First-principles data

ScGaS3 (space group Pnma) was studied in r2SCAN, where its isochoric heat capacity (50 K) equals 23.0 J/(mol K), its isochoric heat capacity (100 K) equals 58.5 J/(mol K), its isochoric heat capacity (200 K) equals 97.5 J/(mol K), its isochoric heat capacity (298 K) equals 111.0 J/(mol K), its isochoric heat capacity (600 K) equals 121.0 J/(mol K) and its isochoric heat capacity (1000 K) equals 123.5 J/(mol K).
CsGdS2 (space group R-3m) was studied in r2SCAN+rVV10, where its isochoric heat capacity (50 K) equals 37.6 J/(mol K), its isochoric heat capacity (100 K) equals 68.0 J/(mol K), its isochoric heat capacity (200 K) equals 89.2 J/(mol K), its isochoric heat capacity (298 K) equals 94.8 J/(mol K), its isochoric heat capacity (600 K) equals 98.4 J/(mol K) and its isochoric heat capacity (1000 K) equals 99.2 J/(mol K).
Ac2NI2Cl (space group Ibam) was studied in r2SCAN+rVV10, where its isochoric heat capacity (50 K) equals 69.0 J/(mol K), its isochoric heat capacity (100 K) equals 105.0 J/(mol K), its isochoric heat capacity (200 K) equals 130.2 J/(mol K), its isochoric heat capacity (298 K) equals 139.8 J/(mol K), its isochoric heat capacity (600 K) equals 147.0 J/(mol K) and its isochoric heat capacity (1000 K) equals 148.8 J/(mol K).
Ba2GaNbO6 (space group Fm-3m) was studied in r2SCAN, where its isochoric heat capacity (50 K) equals 33 J/(mol K), its isochoric heat capacity (100 K) equals 92 J/(mol K), its isochoric heat capacity (200 K) equals 168 J/(mol K), its isochoric heat capacity (298 K) equals 203 J/(mol K), its isochoric heat capacity (600 K) equals 236 J/(mol K) and its isochoric heat capacity (1000 K) equals 244 J/(mol K).